First-principles data

formula  symmetry  theory  isochoric heat capacity (50 K) [J/(mol K)]  isochoric heat capacity (100 K) [J/(mol K)]  isochoric heat capacity (200 K) [J/(mol K)]  isochoric heat capacity (298 K) [J/(mol K)]  isochoric heat capacity (600 K) [J/(mol K)]  isochoric heat capacity (1000 K) [J/(mol K)]
L12 MnPt3  Pm-3m  DFT-r2SCAN  35.2  71.2  91.2  95.6  98.8  99.2
Ag4CdGe2S7  Cc  DFT-r2SCAN  129  211  294  321  342  346